Calculated properties

compound & space group & system & functional & result \\
\hline
CaAg$_5$SbO$_6$ & P$\bar{3}$1c & - & hybrid DFT (HSE06) & high-frequency dielectric constant ε$_∞$ 5.28; index of refraction (n) 2.30; optical anisotropy Δn 0.019; sub-bandgap reflectance 0.155; electronic dipole polarizability 26.2 Å³ per formula unit \\
NaPd(SO$_4$)$_2$ & C2/m & - & hybrid DFT (HSE06) & computed E$_g$^dir 2.07 eV \\
WRh$_3$ & P6$_3$/mmc & neutral Rh monovacancy ($\mathrm{V_{Rh}}$), rhodium-rich environment & DFT (r2SCAN) & E$_{form}$ 2.46 eV \\
Ba4RhAsI2 & P2/m & - & r2SCAN+rVV10 & arsenic 4p occupation number per atom 5.0; occupied As 4p band center relative to the valence band maximum -0.61 eV; iodine 5p occupation number per atom 5.7; occupied I 5p band center relative to the valence band maximum -3.60 eV \\